First-principles data

Within r2SCAN+rVV10, K2 P3 in No. 70 is found to have an elastic stiffness constant C44 of 13.4 GPa, an elastic stiffness constant C55 of 11.0 GPa and an elastic stiffness constant C66 of 10.6 GPa.